NaAg4Cl5 in I4/mmm | PET-MAD-S 1.6+D3(BJ) (machine-learned potential) | unit cell volume (Z = 2): 421.4 Å³
SrMgZnSb2O8 in P3 | r2SCAN | unit cell volume (13 atoms): 223.6 Å³